Computed values

formula & space group & theory & result \\
\hline
Ga$_5$PAs$_3$Sb & #160 & PET-OMat-S (machine-learned potential) & conventional cell volume (hexagonal axes, 30 atoms) 732.5 Å³ \\
MgZnO$_2$ & #123 & BEEF-vdW & cell volume V 40.16 Å³; number of formula units Z 1 \\
HfTi$_3$Mo$_2$Pt$_2$ & #107 & vdW-DF2 & unit cell volume (16 atoms) 280.6 Å³; volume per atom 17.54 Å³ \\
hcp Cu & P63/mmc & r2SCAN+rVV10 & unit cell volume (2 atoms) 22.60 Å³ \\
VHfSi$_2$ & #47 & PET-MAD-S 1.6 (machine-learned potential) & unit-cell volume (4 atoms) 60.55 Å³; volume per atom 15.14 Å³ \\
BaSr$_2$Zn$_3$O$_6$ & #5 & MACE-MPA-0 (machine-learned potential) & volume of the conventional unit cell (24 atoms) 394.5 Å³ \\
Nb$_2$CrMn & #225 & PBEsol & volume of the unit cell 225.3 Å³; number of formula units Z 4 \\
rutile TiO2 & P42/mnm & r2SCAN+rVV10 & conventional cell volume (Z = 2) 62.04 Å³; volume per atom 10.34 Å³ \\
stannic selenite & #14 & r2SCAN & unit cell volume (18 atoms) 270.7 Å³ \\
Pt$_2$TeS$_3$ & #164 & r2SCAN+D3(BJ) & unit cell volume (12 atoms) 250.4 Å³ \\
CrTi$_2$(PO$_4$)$_3$ & #15 & r2SCAN+U & unit-cell volume (72 atoms) 893.5 Å³ \\
Nb$_2$RuAl$_3$ & #166 & HISS & unit cell volume (hexagonal axes, 18 atoms) 274.0 Å³; volume per atom 15.22 Å³ \\
rock-salt InAs & Fm-3m & GAM & cell volume (Z = 4) 206.6 Å³; volume per atom 25.83 Å³ \\
LiGaO2 & P63/mmc & PBE+D3(BJ) & unit cell volume 89.29 Å³; number of atoms in the cell 8 \\
Fe$_3$CoNi$_2$P$_3$ & #38 & PBE & unit cell volume (Z = 2) 198.7 Å³ \\
Sr$_2$Ni$_2$Al & #71 & r2SCAN & volume of the unit cell (10 atoms) 233.9 Å³; volume per atom 23.39 Å³ \\
Gd$_5$O$_4$(TeO$_3$)$_2$Br$_3$ & #12 & r2SCAN & conventional cell volume 719.2 Å³; number of formula units Z 2 \\
TlAgF$_6$ & #5 & r2SCAN & unit-cell volume (Z = 2) 237.9 Å³ \\
GGG & #230 & B3LYP & cell volume V 1949 Å³; number of atoms in the cell 160 \\
Cs$_2$Na$_3$LiAsP & #6 & CAM-B3LYP & unit cell volume 250.9 Å³; number of formula units Z 1 \\
Pt$_6$Bi$_2$P & #139 & r2SCAN & volume of the conventional unit cell (18 atoms) 326.0 Å³ \\
IrRu$_7$ & #225 & PBEsol & unit cell volume 430.1 Å³; number of atoms in the cell 32; volume per atom 13.44 Å³ \\
MoCoP & #62 & r2SCAN & unit cell volume (Z = 4) 143.4 Å³ \\
D022 TaPd$_3$ & - & PET-MAD-S 1.6 (machine-learned potential) & conventional cell volume (Z = 2) 121.4 Å³; volume per atom 15.18 Å³ \\